Calculated properties

AuBe5-type HfNi5 was studied in DFT (LDA), where its conventional cell volume (24 atoms) equals 276.7 Å³ and its volume per atom equals 11.53 Å³.
Within PBE+D3(BJ), NaO4TiW (P3m1, #156) is found to have a unit cell volume (Z = 1) of 75.84 Å³ and a volume per atom of 10.83 Å³.
Within r2SCAN+rVV10, bixbyite-type bismuth oxide is found to have a cell volume of 1358 Å³, a number of formula units Z of 16 and a volume per atom of 16.98 Å³.
Fe2CoNi (Fm-3m) was studied in EAM (force field), where its cell volume equals 183.2 Å³ and its number of atoms in the cell equals 16.
IrNi2RuSi8 (P4/mmm, #123) was studied in DFT-r2SCAN, where its unit cell volume (12 atoms) equals 168.0 Å³.
Within PET-OMAD-S (machine-learned potential), MoTa (Cmmm, #65) is found to have a unit cell volume (Z = 2) of 65.44 Å³.
As2PbSi (R3m, #160) was studied in PBE+D3(BJ), where its unit cell volume (hexagonal axes, Z = 3) equals 340.4 Å³.
Zr5C4 (R-3m) was studied in DFT-PBEsol, where its unit-cell volume (hexagonal axes) equals 381.7 Å³, its number of atoms in the cell equals 27 and its volume per atom equals 14.14 Å³.
CoFe (Cmmm) was studied in PET-OMat-S (machine-learned potential), where its unit cell volume (Z = 2) equals 45.57 Å³ and its volume per atom equals 11.39 Å³.
Mg6SSe5 (C2/m, #12) was studied in PET-OMat-S+D3(BJ) (machine-learned potential), where its unit cell volume (24 atoms) equals 466.9 Å³.
Sn (Pm-3m) was studied in DFT-r2SCAN, where its volume of the conventional unit cell equals 28.64 Å³ and its number of atoms in the cell equals 1.
Pt (platinum) (I4/mmm, #139) was studied in SevenNet-l3i5 (machine-learned potential), where its unit-cell volume equals 32.06 Å³ and its number of atoms in the cell equals 2.
Within DFT-HSE06, Br2Cl4CsMnRb (I-4m2, #119) is found to have a cell volume V (18 atoms) of 570.3 Å³.
NiBe2 (I4/mmm) was studied in DFT-PBE, where its conventional cell volume equals 51.72 Å³, its number of atoms in the cell equals 6 and its volume per atom equals 8.620 Å³.
Within PET-OMat-S+D3(BJ) (machine-learned potential), HgNSY (R-3m, #166) is found to have a unit cell volume (hexagonal axes) of 463.6 Å³ and a number of formula units Z of 6.
HfNi2Si2 (I4/mmm) was studied in DFT-PBEsol, where its conventional cell volume equals 132.3 Å³ and its number of formula units Z equals 2.
Within HSE12s, Al3Rh2 (P-3m1, #164) is found to have a unit cell volume of 75.18 Å³, a number of formula units Z of 1 and a volume per atom of 15.04 Å³.
Within DFT (LDA), O6PbSrTiZr (I-4, #82) is found to have a unit-cell volume of 251.2 Å³ and a number of formula units Z of 2.
Al3NiTa2 (R-3m, #166) was studied in DFT (LDA), where its unit-cell volume (hexagonal axes) equals 255.6 Å³ and its number of atoms in the cell equals 18.
Within DFT-r2SCAN, B6Co20Zn3 (Fm-3m, #225) is found to have a unit cell volume (116 atoms) of 1136 Å³ and a volume per atom of 9.790 Å³.
Within DFT-PBE, Sc3Zr2Sn3B (P63/mcm) is found to have a volume of the unit cell of 378.4 Å³, a number of atoms in the cell of 18 and a volume per atom of 21.02 Å³.
As7BGa6 (R3m, #160) was studied in MACE-MPA-0 (machine-learned potential), where its unit cell volume (hexagonal axes, 42 atoms) equals 937.5 Å³.
MgMoO3(SeO3) (P63) was studied in r2SCAN+U, where its unit-cell volume (Z = 2) equals 258.3 Å³.
CuGaSeTe (I212121, #24) was studied in DFT (LDA), where its unit cell volume equals 372.8 Å³ and its number of formula units Z equals 4.